- InAlAs2 (110)/Ca interface: r²SCAN with HSE06 band edges (remark: this method failed a lab check: a barrier's change between two contacts on one III–V crystal; this method failed a lab check: a barrier's change between two nitrides or other such compounds on Si or Ge) hole barrier 1.34 eV
- largely disordered Ni3Ba on a-ZrO2, with 4.5 interfacial O atoms per nm²: r²SCAN with HSE06 band edges (remark: a learned potential made the glass; doubtful) hole barrier 4.161 eV
- crystalline Mo3TiC4 on a-Al2O3: r²SCAN with HSE06 band edges (remark: a learned potential made the glass; doubtful) hole barrier 3.895 eV
- crystalline Ta3ZrC4 on a-ZrO2, with 2 interfacial O atoms per nm²: r²SCAN with HSE06 band edges (remark: a learned potential made the glass; doubtful) hole barrier 3.358 eV